Simulation summary

Calculations on BaAu2O2 in I41/amd, #141 with r2SCAN shifted to the HSE06 gap with spin–orbit coupling yield a theoretical absorption onset relative to the band gap of 0.23 eV, an optical absorption edge at 10 μm⁻¹ (direct transitions only) of 3.17 eV, a direct absorption coefficient at 589 nm of 0.00 per μm and an ideal solar conversion efficiency of a 0.5 micron thick PV cell without phonon-assisted absorption of 14.6 %. With r2SCAN+U shifted to the HSE06 gap, we obtain for Ba2VO4 in Pnma, #62 a theoretical absorption onset relative to the band gap of 0.07 eV, an optical absorption edge at 10 μm⁻¹ (direct transitions only) of 5.97 eV, a direct absorption coefficient at 589 nm of 0.00 per μm and an ideal solar conversion efficiency of a 0.5 micron thick PV cell without phonon-assisted absorption of 7.6 %. With r2SCAN shifted to the HSE06 gap, we obtain for Tl2CaSnO6 in R3, #146 a theoretical absorption onset relative to the band gap of 0.50 eV, an optical absorption edge at 10 μm⁻¹ (direct transitions only) of 2.85 eV, a direct absorption coefficient at 589 nm of 0.26 per μm and an ideal solar conversion efficiency of a 0.5 micron thick PV cell without phonon-assisted absorption of 14.5 %. Calculations on RbNa3Ag2Bi2 in Pm with r2SCAN+rVV10 shifted to the HSE06 gap yield a theoretical absorption onset relative to the band gap of 0.37 eV, an optical absorption edge at 10 μm⁻¹ (direct transitions only) of 1.49 eV, a direct absorption coefficient at 589 nm of 44 per μm and an ideal solar conversion efficiency of a 0.5 micron thick PV cell without phonon-assisted absorption of 16.4 %.